First-principles data

At the r2SCAN level, alpha-AgO3V shows a Froehlich coupling parameter of the electron polaron of 2.94, a polaronic binding energy of a conduction electron of 135 meV, an electron polaron effective mass of 4.3 m_0, a valence-band Fröhlich constant of 2.71, an Eb (hole polaron) of 124 meV and an effective mass of the hole polaron of 3.3 m_0.
At the r²SCAN shifted to the HSE06 gap level, Cu2Al2TeS3 (space group C2) shows a calculated absorption edge offset above Eg of 0.20 eV, a direct absorption onset at α = 10 μm⁻¹ of 3.65 eV, a direct absorption coefficient at 589 nm of 0.00 per μm and an ideal solar conversion efficiency of a 0.5 micron thick PV cell without phonon-assisted absorption of 10.4 %.
At the r²SCAN+rVV10 level, CsHf25C20Sb10 (space group C2/m) shows a formation enthalpy of -0.96 eV/atom.
At the r²SCAN+rVV10 level, CdCl2I2In2 (space group #12) shows a Bader volume averaged over Cd sites of 17.6 Å^3, a Bader volume averaged over In sites of 29.5 Å^3, a Bader volume averaged over I sites of 47.1 Å^3 and a Bader volume averaged over Cl sites of 29.1 Å^3.
According to r2SCAN, the (100) face of AlAsO4 (space group #65) (15.0 Å slab) has a calculated band-gap energy of 0.00 eV.
According to r²SCAN with spin–orbit coupling, CdPd3O4 (space group Pm-3n) (remark: The undoped crystal's own electrons and holes change the coefficient by 10 μV/K or more up to 10²⁰ per cm³ at 300 K, up to 10²¹ at 600 K and up to 10²¹ at 900 K, and the second set's often at heavier doping and lower temperature too. Those values, of which some even have their sign reversed, hang on the overlap, and on giving electrons and holes the same relaxation time. r2SCAN can close a real gap) has an intrinsic Seebeck coefficient at room temperature of -11 μV K⁻¹, an intrinsic Seebeck coefficient at 600 K of 18 μV K⁻¹ and an intrinsic Seebeck coefficient at 900 K of 25 μV K⁻¹.
At the r²SCAN+rVV10 level, LaSb2Ti (space group #129) shows a G of 43.8 GPa, a modulus of elasticity in tension of 110 GPa, a Poisson's ratio ν of 0.25, a theoretical density of 6.72 g/cm³, a bulk modulus −V(∂P/∂V) of 73.2 GPa and a universal anisotropy factor AU of 0.43.
At the optB86b-vdW level, BrCaH (space group #129) shows a total magnetic moment per atom of 0.00 Bohr magnetons per atom.